r2SCAN meta-GGA predicts that monoclinic SrIrZn3 (#12) has a reflectance at 450 nm of 49 %, a reflectance at 550 nm of 53 %, a reflectance at 633 nm of 53 % and a reflectance at 650 nm of 53 %.
HSE06+D3 gives trigonal Sn2PtS3Se3 (#156) ((0001)-plane biaxial strain: -1.6%) a unit-cell edge length a of 3.628 Å, a c-axis length of 18.05 Å, a volumetric mass density of 6.181 g/cc, a ⟨dNN⟩ of 2.533 Å, a shortest center-to-vertex distance in the Se coordination polyhedron of 2.470 Å and a distance from Se to its farthest first-shell neighbor of 2.649 Å.
r2SCAN meta-GGA predicts that tetragonal MnFe (#123) has a CIELAB lightness L* of 80, an a* coordinate in CIELAB color space of 0.00, a CIELAB yellow-blue coordinate b* of -1 and a C* of 1.
r2SCAN meta-GGA gives tetragonal LaRu2Ge2 (#139) an e-ph resistivity at room temperature (I ∥ ab) of 30.65 μΩ·cm, a phonon-limited electrical resistivity ρc at room temperature of 11.22 μΩ·cm, an EPC constant λ of 0.253 and an electronic MFP λe (T = 300 K) of 9.355 nm.
HSE06 hybrid DFT predicts that tetragonal ScPd7Ga2 (#139) (remark: doubtful: it includes the strain energy of another functional's geometry) has a ΔEf of -0.86 eV per atom.
r2SCAN meta-GGA gives PuB4O8 (C2/c) a conduction-band effective mass along c of 18 m0 and an effective electron mass in the b direction of 23 m0.
r2SCAN meta-GGA predicts that YCu2Zn2 (P4/nmm) has an imaginary part of the interband dielectric function at 0.5 eV of 107, an imaginary part of the interband dielectric function at 0.75 eV of 46, an imaginary part of the interband dielectric function at 1 eV of 36, an imaginary part of the interband dielectric function at 1.25 eV of 18, an imaginary part of the interband dielectric function at 1.5 eV of 11 and an imaginary part of the interband dielectric function at 2 eV of 6.4.
r2SCAN meta-GGA predicts that orthorhombic Sr2ScGaO5 (#36) has a ΔEf of -3.01 eV per atom.